Calculated properties

SrCaZnN₂ in Cmcm, No. 63 | PET-OMAD-S (machine-learned potential) | polycrystalline transverse sound velocity: 2.958 km/s | Debye temperature ΘD from the average sound velocity: 380.9 K
fcc elemental lead, mu star: 0.09 | PBEsol | superconducting temperature by Allen and Dynes's formula with spin-orbit coupling: 8.0 K | logarithmic average phonon frequency ω_log with spin-orbit coupling: 4.8 meV
Ba₄TiP₄ in P4̄3n, No. 218, share: 13 | r2SCAN0 with 13% exact exchange | energy gap (r2SCAN0, 13% EXX): 1.94 eV
Ti₃Ni in Pm3̄n, No. 223 | PBE | net magnetization: 0.0 μ_B/atom